SrCd2Sb2 (P-3m1)
functional: r2SCAN+rVV10
n-type DOS effective mass: 0.36 m₀
effective density of states for electrons at room temperature: 5.4e+18 cm^-3
energy separation to the next conduction band: 0.67 eV
hole effective mass mp*: 0.29 m₀
mh* (DOS): 0.55 m₀
valence band effective density of states Nv at room temperature: 1e+19 cm^-3

Ba2PuO3N (Immm)
functional: r2SCAN
n-type DOS effective mass: 7.0 m₀
effective density of states for electrons at room temperature: 4.6e+20 cm^-3
energy difference from the first conduction band to the next with the same spin: 0.35 eV
hole effective mass mp*: 34 m₀
mh* (DOS): 16 m₀
valence band effective density of states Nv at room temperature: 1.7e+21 cm^-3

Li2PaO3 (Cmmm)
functional: r2SCAN
n-type DOS effective mass: 0.63 m₀
effective density of states for electrons at room temperature: 1.3e+19 cm^-3
energy difference from the first conduction band to the next with the same spin: 0.54 eV
hole effective mass mp*: 31 m₀
mh* (DOS): 28 m₀
valence band effective density of states Nv at room temperature: 3.7e+21 cm^-3

Ca3EuN2I2 (Pm)
functional: r2SCAN
n-type DOS effective mass: 0.77 m₀
effective density of states for electrons at room temperature: 1.7e+19 cm^-3
energy difference from the first conduction band to the next with the same spin: 0.01 eV
exchange splitting between the conduction band minima of the two spin channels: 0.19 eV
hole effective mass mp*: 49 m₀
mh* (DOS): 18 m₀

C5H8ClN3 (C2/m)
functional: r2SCAN+rVV10
n-type DOS effective mass: 3.9 m₀
effective density of states for electrons at room temperature: 1.9e+20 cm^-3
energy separation to the next conduction band: 0.42 eV
hole effective mass mp*: 9.2 m₀
mh* (DOS): 10 m₀
valence band effective density of states Nv at room temperature: 8e+20 cm^-3

ordered PuOBr0.5Cl0.5 (P4mm)
functional: r2SCAN+rVV10
n-type DOS effective mass: 4.0 m₀
effective density of states for electrons at room temperature: 2e+20 cm^-3
energy difference from the first conduction band to the next with the same spin: 0.19 eV
hole effective mass mp*: 30 m₀
mh* (DOS): 19 m₀
valence band effective density of states Nv at room temperature: 2.1e+21 cm^-3

chromium metaphosphate (C2/c)
functional: r2SCAN+U
n-type DOS effective mass: 13 m₀
effective density of states for electrons at room temperature: 1.1e+21 cm^-3
energy difference from the first conduction band to the next with the same spin: 0.00 eV
hole effective mass mp*: 17 m₀
mh* (DOS): 8.0 m₀
valence band effective density of states Nv at room temperature: 5.7e+20 cm^-3

Nd4B4O11F2 (C2/c)
functional: r2SCAN
n-type DOS effective mass: 7.1 m₀
effective density of states for electrons at room temperature: 4.8e+20 cm^-3
energy separation to the next conduction band: 0.01 eV
hole effective mass mp*: 5.3 m₀
mh* (DOS): 7.5 m₀
valence band effective density of states Nv at room temperature: 5.2e+20 cm^-3

Rb2NaSnOF5 (I4mm)
functional: r2SCAN
n-type DOS effective mass: 0.58 m₀
effective density of states for electrons at room temperature: 1.1e+19 cm^-3
energy separation to the next conduction band: 3.63 eV
hole effective mass mp*: 3.9 m₀
mh* (DOS): 8.1 m₀
valence band effective density of states Nv at room temperature: 5.8e+20 cm^-3

CsAt2F (P4/mmm)
functional: r2SCAN+rVV10
n-type DOS effective mass: 0.50 m₀
effective density of states for electrons at room temperature: 8.8e+18 cm^-3
energy separation to the next conduction band: 2.98 eV
hole effective mass mp*: 1.0 m₀
mh* (DOS): 2.6 m₀
valence band effective density of states Nv at room temperature: 1.1e+20 cm^-3

LiSrGdS3 (C2/m)
functional: r2SCAN
n-type DOS effective mass: 0.51 m₀
effective density of states for electrons at room temperature: 9.2e+18 cm^-3
energy difference from the first conduction band to the next with the same spin: 0.80 eV
hole effective mass mp*: 1.5 m₀
mh* (DOS): 2.9 m₀
valence band effective density of states Nv at room temperature: 1.2e+20 cm^-3

CsLi2AcSb2 (P-3m1)
functional: r2SCAN+rVV10
n-type DOS effective mass: 1.4 m₀
effective density of states for electrons at room temperature: 4.1e+19 cm^-3
energy separation to the next conduction band: 0.67 eV
hole effective mass mp*: 0.48 m₀
mh* (DOS): 1.0 m₀
valence band effective density of states Nv at room temperature: 2.5e+19 cm^-3

RbCoZrSe3 (P21/m)
functional: r2SCAN+rVV10
n-type DOS effective mass: 0.95 m₀
effective density of states for electrons at room temperature: 2.3e+19 cm^-3
energy difference from the first conduction band to the next with the same spin: 0.24 eV
hole effective mass mp*: 3.9 m₀
mh* (DOS): 9.1 m₀
valence band effective density of states Nv at room temperature: 6.9e+20 cm^-3

C3H3KN10O2 (P-1)
functional: r2SCAN+rVV10
n-type DOS effective mass: 11 m₀
effective density of states for electrons at room temperature: 9e+20 cm^-3
energy separation to the next conduction band: 0.01 eV
hole effective mass mp*: 4.2 m₀
mh* (DOS): 3.8 m₀
valence band effective density of states Nv at room temperature: 1.9e+20 cm^-3

K2Cu3Ge5O14 (P-1)
functional: r2SCAN
n-type DOS effective mass: 5.3 m₀
effective density of states for electrons at room temperature: 3.1e+20 cm^-3
energy difference from the first conduction band to the next with the same spin: 0.13 eV
hole effective mass mp*: 34 m₀
mh* (DOS): 13 m₀
valence band effective density of states Nv at room temperature: 1.2e+21 cm^-3

C34H26 (P-1)
functional: r2SCAN+rVV10
n-type DOS effective mass: 5.0 m₀
effective density of states for electrons at room temperature: 2.8e+20 cm^-3
energy separation to the next conduction band: 0.64 eV
hole effective mass mp*: 5.1 m₀
mh* (DOS): 5.8 m₀
valence band effective density of states Nv at room temperature: 3.5e+20 cm^-3

SrCePuN3 (P21/m)
functional: r2SCAN
n-type DOS effective mass: 9.0 m₀
effective density of states for electrons at room temperature: 6.8e+20 cm^-3
energy difference from the first conduction band to the next with the same spin: 0.00 eV
exchange splitting between the conduction band minima of the two spin channels: 0.07 eV
hole effective mass mp*: 6.2 m₀
mh* (DOS): 8.1 m₀

GdNiBi (F-43m)
functional: r2SCAN
n-type DOS effective mass: 3.0 m₀
effective density of states for electrons at room temperature: 1.3e+20 cm^-3
energy difference from the first conduction band to the next with the same spin: 0.86 eV
hole effective mass mp*: 0.32 m₀
mh* (DOS): 0.81 m₀
valence band effective density of states Nv at room temperature: 1.8e+19 cm^-3

MgFe11O18 (P1)
functional: r2SCAN+U
n-type DOS effective mass: 5.3 m₀
effective density of states for electrons at room temperature: 3.1e+20 cm^-3
energy difference from the first conduction band to the next with the same spin: 2.17 eV
exchange splitting between the conduction band minima of the two spin channels: 2.07 eV
hole effective mass mp*: 3.6 m₀
mh* (DOS): 4.1 m₀

ZnMnFe4O8 (F-43m)
functional: r2SCAN+U
n-type DOS effective mass: 1.5 m₀
effective density of states for electrons at room temperature: 4.7e+19 cm^-3
energy difference from the first conduction band to the next with the same spin: 0.00 eV
exchange splitting between the conduction band minima of the two spin channels: 1.92 eV
hole effective mass mp*: 1.6 m₀
mh* (DOS): 2.7 m₀

CsAmPS4 (P21/m)
functional: r2SCAN+rVV10
n-type DOS effective mass: 0.49 m₀
effective density of states for electrons at room temperature: 8.7e+18 cm^-3
energy difference from the first conduction band to the next with the same spin: 0.37 eV
exchange splitting between the conduction band minima of the two spin channels: 0.03 eV
hole effective mass mp*: 5.3 m₀
mh* (DOS): 5.8 m₀

RbFe(SO4)2 (P-3)
functional: r2SCAN+U
n-type DOS effective mass: 14 m₀
effective density of states for electrons at room temperature: 1.2e+21 cm^-3
energy difference from the first conduction band to the next with the same spin: 0.01 eV
hole effective mass mp*: 6.8 m₀
mh* (DOS): 6.9 m₀
valence band effective density of states Nv at room temperature: 4.6e+20 cm^-3

Cs2KIn3F12 (R-3m)
functional: r2SCAN
n-type DOS effective mass: 0.61 m₀
effective density of states for electrons at room temperature: 1.2e+19 cm^-3
energy separation to the next conduction band: 2.81 eV
hole effective mass mp*: 11 m₀
mh* (DOS): 19 m₀
valence band effective density of states Nv at room temperature: 2.1e+21 cm^-3

Li5TlO4 (P42/nmc)
functional: r2SCAN
n-type DOS effective mass: 0.55 m₀
effective density of states for electrons at room temperature: 1e+19 cm^-3
energy separation to the next conduction band: 0.52 eV
hole effective mass mp*: 4.5 m₀
mh* (DOS): 4.3 m₀
valence band effective density of states Nv at room temperature: 2.2e+20 cm^-3

Sr2CaWO6 (C2/m)
functional: r2SCAN
n-type DOS effective mass: 1.4 m₀
effective density of states for electrons at room temperature: 4.3e+19 cm^-3
energy separation to the next conduction band: 0.60 eV
hole effective mass mp*: 3.8 m₀
mh* (DOS): 4.9 m₀
valence band effective density of states Nv at room temperature: 2.7e+20 cm^-3

Ce4US10 (I4/m)
functional: r2SCAN
n-type DOS effective mass: 16 m₀
effective density of states for electrons at room temperature: 1.6e+21 cm^-3
energy difference from the first conduction band to the next with the same spin: 0.00 eV
exchange splitting between the conduction band minima of the two spin channels: 0.13 eV
hole effective mass mp*: 2.7 m₀
mh* (DOS): 2.3 m₀

Ag2AsS2 (Pc)
functional: r2SCAN
n-type DOS effective mass: 0.55 m₀
effective density of states for electrons at room temperature: 1e+19 cm^-3
energy separation to the next conduction band: 0.41 eV
hole effective mass mp*: 1.3 m₀
mh* (DOS): 1.9 m₀
valence band effective density of states Nv at room temperature: 6.3e+19 cm^-3

C12H11N3O2 (P-1)
functional: r2SCAN+rVV10
n-type DOS effective mass: 6.6 m₀
effective density of states for electrons at room temperature: 4.2e+20 cm^-3
energy separation to the next conduction band: 0.08 eV
hole effective mass mp*: 18 m₀
mh* (DOS): 12 m₀
valence band effective density of states Nv at room temperature: 1.1e+21 cm^-3

CaScMo2O8 (I-4)
functional: r2SCAN+U
n-type DOS effective mass: 7.4 m₀
effective density of states for electrons at room temperature: 5e+20 cm^-3
energy difference from the first conduction band to the next with the same spin: 0.03 eV
mh* (DOS): 22 m₀
valence band effective density of states Nv at room temperature: 2.7e+21 cm^-3
energy separation to the next valence band of the same spin: 1.96 eV

BaCaZrSnO6 (F-43m)
functional: r2SCAN
n-type DOS effective mass: 0.40 m₀
effective density of states for electrons at room temperature: 6.4e+18 cm^-3
energy separation to the next conduction band: 0.17 eV
hole effective mass mp*: 2.0 m₀
mh* (DOS): 6.1 m₀
valence band effective density of states Nv at room temperature: 3.7e+20 cm^-3

vanadium(II) phosphate (P21/c)
functional: r2SCAN+U
n-type DOS effective mass: 0.76 m₀
effective density of states for electrons at room temperature: 1.7e+19 cm^-3
energy difference from the first conduction band to the next with the same spin: 0.10 eV
hole effective mass mp*: 21 m₀
mh* (DOS): 13 m₀
valence band effective density of states Nv at room temperature: 1.2e+21 cm^-3

Ba2PaIrO6 (Fm-3m)
functional: r2SCAN
n-type DOS effective mass: 41 m₀
effective density of states for electrons at room temperature: 6.6e+21 cm^-3
energy separation to the next conduction band: 0.50 eV
hole effective mass mp*: 1.3 m₀
mh* (DOS): 8.3 m₀
valence band effective density of states Nv at room temperature: 6.1e+20 cm^-3